{"formula": "NaScNb2O6", "sg": "P4/mmm", "xc": "MACE-MPA-0 (machine-learned potential)", "unit-cell volume (10 atoms) [Å³]": 127.8}
{"formula": "lead monotelluride", "sg": "P6₃/mmc", "xc": "r²SCAN+rVV10", "unit cell volume [Å³]": 551.4, "number of atoms in the cell": 16}
{"formula": "rubidium monogermanide", "sg": "P6̄2m", "xc": "r2SCAN", "unit cell volume (Z = 6) [Å³]": 565.7, "volume per atom [Å³]": 47.14}
{"formula": "TiPtCu2", "sg": "Pmn21", "xc": "r2SCAN", "unit cell volume (8 atoms) [Å³]": 107.7, "volume per atom [Å³]": 13.46}
{"formula": "tetragonal strontium titanium trioxide", "sg": "I4/mcm", "xc": "rev-vdW-DF2", "conventional cell volume [Å³]": 242.1, "number of atoms in the cell": 20}
{"formula": "GePtZr", "sg": "Pnma", "xc": "r2SCAN", "volume of the conventional unit cell (Z = 4) [Å³]": 205.6}
{"formula": "IrLi₃Pd₂", "sg": "P4/mmm", "xc": "r2SCAN", "conventional cell volume [Å³]": 82.14, "number of atoms in the cell": 6}
{"formula": "Hg₂NaSb₂Tl", "sg": "P3̄m1", "xc": "PBEsol", "unit cell volume (Z = 1) [Å³]": 168.0}